Computed values

HSE06 with r2SCAN's spin-orbit shift run on ZrSe2 on PtSTe (remark: unreliable, as it has next to no gap) finished: calculated energy gap of PtSTe = 1.23 eV, calculated energy gap of ZrSe₂ = 1.08 eV
HSE06 with r2SCAN's spin-orbit shift run on vertical Sb₂Te₃/WS₂ heterostructure of monolayers finished: calculated energy gap of WS₂ = 2.04 eV, calculated energy gap of Sb₂Te₃ = 0.718 eV
HSE06 with r2SCAN's spin-orbit shift run on PtSeS on MoSeS finished: calculated energy gap of MoSeS = 1.94 eV, calculated energy gap of PtSeS = 2.11 eV
HSE06 with r2SCAN's spin-orbit shift run on vertical PtTeSe/HfS₂ heterostructure of monolayers finished: calculated energy gap of HfS₂ = 2.007 eV, calculated energy gap of PtTeSe = 1.131 eV
HSE06 with r2SCAN's spin-orbit shift run on vertical GeS/ZrSeS heterostructure of monolayers finished: calculated energy gap of ZrSeS = 1.38 eV, calculated energy gap of GeS = 2.38 eV
HSE06 with r2SCAN's spin-orbit shift run on vertical MoTeS/MoₓW₁₋ₓTe₂ (x = 0.75) heterostructure of monolayers finished: calculated energy gap of Mo₀.₇₅W₀.₂₅Te₂ = 1.328 eV, calculated energy gap of MoTeS = 1.490 eV
HSE06 with r2SCAN's spin-orbit shift run on vertical HfSe₂/MoSTe heterostructure of monolayers (remark: unreliable, as it has next to no gap) finished: calculated energy gap of MoSTe = 1.49 eV, calculated energy gap of HfSe₂ = 1.13 eV
HSE06 with r2SCAN's spin-orbit shift run on vertical GaGeTe/BiI₃ heterostructure of monolayers finished: calculated energy gap of BiI₃ = 2.164 eV, calculated energy gap of GaGeTe = 1.585 eV
HSE06 with r2SCAN's spin-orbit shift run on Mo0.25W0.75S2 on HfSeS finished: calculated energy gap of HfSeS = 1.41 eV, calculated energy gap of Mo₀.₂₅W₀.₇₅S₂ = 2.05 eV
HSE06 with r2SCAN's spin-orbit shift run on vertical PbO/PbFI heterostructure of monolayers finished: calculated energy gap of PbFI = 2.77 eV, calculated energy gap of PbO = 3.56 eV
HSE06 with r2SCAN's spin-orbit shift run on vertical MgAl₂S₄/MoTeS heterostructure of monolayers finished: calculated energy gap of MoTeS = 1.49 eV, calculated energy gap of MgAl₂S₄ = 3.02 eV
HSE06 with r2SCAN's spin-orbit shift run on vertical PtS₂/HfS₂ heterostructure of monolayers finished: calculated energy gap of HfS₂ = 2.01 eV, calculated energy gap of PtS₂ = 2.62 eV
HSE06 with r2SCAN's spin-orbit shift run on vertical BiI₃/SnS heterostructure of monolayers finished: calculated energy gap of SnS = 2.13 eV, calculated energy gap of BiI₃ = 2.16 eV
HSE06 with r2SCAN's spin-orbit shift run on vertical ZrS₂/MoₓW₁₋ₓSe₂ (x = 0.25) heterostructure of monolayers finished: calculated energy gap of Mo₀.₂₅W₀.₇₅Se₂ = 1.74 eV, calculated energy gap of ZrS₂ = 1.98 eV
HSE06 with r2SCAN's spin-orbit shift run on vertical WSeS/ZrS₂ heterostructure of monolayers finished: calculated energy gap of ZrS₂ = 1.981 eV, calculated energy gap of WSeS = 1.904 eV
HSE06 with r2SCAN's spin-orbit shift run on SiH on PtTeSe finished: calculated energy gap of PtTeSe = 1.13 eV, calculated energy gap of SiH = 2.91 eV